Computed values

Crystal & Space group & Theory & net spin moment [μB/atom] \\
\hline
SrCa2(PO4)2 & R-3m, rhombohedral & r²SCAN & 0.00 \\